formula	symmetry	theory	directionally averaged resistivity–mean free path product [10⁻¹⁶ Ω m²]	in-plane ρ0 × λ (⊥ c) [10⁻¹⁶ Ω m²]	bulk resistivity × MFP, c direction [10⁻¹⁶ Ω m²]	Voigt-Reuss-Hill Poisson ratio ν_VRH	longitudinal sound speed in the polycrystalline material [km s⁻¹]	polycrystalline shear wave velocity [km s⁻¹]
VIrAl2	P4/mmm, tetragonal	PBEsol	9.981	7.938	20.57	0.329	5.725	2.888